Calculated properties

r2SCAN meta-GGA run on Co5Ni2Rh2 [#2] finished: E_form = 0.02 eV atom⁻¹
HSE06 hybrid DFT run on α-niobium dioxide [#88] finished: E_form = -2.65 eV atom⁻¹ [measured: formation enthalpy = -796.2 kJ/mol (298 K)]